Computed values

CuPt-ordered GaAlAs2 (R3m) by r²SCAN => band gap's slope at 300 K (by thermal expansion) -0.09 meV/K, band gap's zero point shift (by thermal expansion) -27 meV, band gap's shift at 300 K (by thermal expansion) -40 meV
SrAl2Se4 (Cccm, no. 66) by r²SCAN => band gap's slope at 300 K -0.64 meV/K, band gap's zero point shift -140 meV, band gap's shift at 300 K -272 meV, band gap's change from 0 to 300 K -132 meV, mean electronic permittivity 5.00
takedaite (calcium orthoborate) by r²SCAN => band gap's slope at 300 K (by vibrations at a fixed lattice) -0.93 meV/K, band gap's zero point shift (by vibrations at a fixed lattice) -638 meV, band gap's shift at 300 K (by vibrations at a fixed lattice) -784 meV
GaAl3N4 (Pmn21) by r²SCAN => band gap's slope at 300 K (by vibrations at a fixed lattice) -0.37 meV/K, band gap's zero point shift (by vibrations at a fixed lattice) -328 meV, band gap's shift at 300 K (by vibrations at a fixed lattice) -383 meV